Simulation summary

Crystal, Symmetry, Functional, Remark, Result
V₅AlB₂, I4/mcm, r²SCAN, -, conventional cell volume 369.6 Å³; number of atoms in the cell 32
Rb3AgCr2O8, P-3m1, r²SCAN, -, cell volume V 238.0 Å³; number of atoms in the cell 14
Ga₂SbP, P4̄m2, r2SCAN+rVV10, -, volume of the unit cell 96.08 Å³; number of formula units Z 1; volume per atom 24.02 Å³
AgInSn, C2/m, r²SCAN, -, cell volume (12 atoms) 297.3 Å³
MgZr₂Au₃, P4/mmm, HISS, -, volume of the unit cell 113.9 Å³; number of formula units Z 1
zinc monosulfide (ZnS), C222, rVV10, -, cell volume (Z = 6) 221.9 Å³; volume per atom 18.49 Å³
Sr2SnZrO6, P4/mmm, GGA-PBEsol, -, unit cell volume 136.7 Å³; number of atoms in the cell 10
VCoNi₆, Amm2, r²SCAN, -, volume of the conventional unit cell (16 atoms) 172.0 Å³; volume per atom 10.75 Å³
Cs2HgS, P3m1, r2SCAN+rVV10, -, unit cell volume 190.2 Å³; number of formula units Z 1
ReSSe, P3m1, rev-vdW-DF2, -, conventional cell volume 168.4 Å³; number of atoms in the cell 9; volume per atom 18.71 Å³
K₄NpPu₃O₁₂, C2/m, r²SCAN, -, cell volume V 623.2 Å³; number of atoms in the cell 40
Lu₂PdAg, P4/mmm, BLYP+U, -, unit cell volume 90.54 Å³; number of atoms in the cell 4; volume per atom 22.64 Å³
GaTa, Cmmm, r²SCAN, -, volume of the conventional unit cell 65.85 Å³; number of atoms in the cell 4
Pb5S4Se, I4/mmm, GGA-PBE, -, unit-cell volume 553.8 Å³; number of formula units Z 2
PdRe₂O₈, C2/c, vdW-DF3-opt2, -, conventional cell volume 694.3 Å³; number of atoms in the cell 44; volume per atom 15.78 Å³
stannite CZGeSe, -, HSE03, -, cell volume 355.0 Å³; number of atoms in the cell 16; volume per atom 22.18 Å³
Ba₂N₂Br, C2/c, r²SCAN, -, conventional cell volume 500.5 Å³; number of atoms in the cell 20
Nb₃MoRu₅Co₃, Pmm2, MACE-MPA-0 (machine-learned potential), -, volume of the conventional unit cell 171.4 Å³; number of formula units Z 1
Co4NiSi5, P4/m, SevenNet-l3i5 (machine-learned potential), -, volume of the conventional unit cell 110.1 Å³; number of formula units Z 1; volume per atom 11.01 Å³
WS2, P-6m2, HSE06+D3, -, volume of the unit cell (9 atoms) 165.9 Å³
Bi₂OSe₂, Ibam, r2SCAN+rVV10, -, unit cell volume (Z = 4) 471.0 Å³
HgMg₂SSe₂, P3m1, Hartree-Fock, -, cell volume 163.1 Å³; number of atoms in the cell 6
V3Cr, P4/mmm, r²SCAN, -, unit cell volume (4 atoms) 50.86 Å³; volume per atom 12.72 Å³
NbPd₂Pt, Pmmn, r²SCAN, -, cell volume 123.5 Å³; number of formula units Z 2; volume per atom 15.44 Å³
V₄Fe₄Ir₅, I4/m, GGA-PBEsol, -, unit-cell volume (26 atoms) 325.8 Å³; volume per atom 12.53 Å³
FeNiB2, Pmn21, PET-OMat-S (machine-learned potential), -, unit cell volume 63.43 Å³; number of atoms in the cell 8
Ga2Al2PAs3, Cm, GFN1-xTB (tight binding), -, unit cell volume (16 atoms) 360.1 Å³
InGa2AlAs4, Amm2, DFT-LDA, -, conventional cell volume 375.9 Å³; number of formula units Z 2; volume per atom 23.49 Å³
SnSi23, Pm-3n, r²SCAN, -, conventional cell volume (Z = 2) 1062 Å³; volume per atom 22.12 Å³
CaSnZnO₃, P4mm, DFT-LDA, -, volume of the conventional unit cell 177.1 Å³; number of formula units Z 2
VMo₂GeSi₅, I4mm, PET-OMat-S (machine-learned potential), -, unit cell volume 245.3 Å³; number of atoms in the cell 18; volume per atom 13.63 Å³
NbTiS₄, Pmn2₁, GFN1-xTB (tight binding), doubtful: it relaxed to a cell whose proportions differ from the given one's by over 8%, volume of the conventional unit cell (12 atoms) 198.3 Å³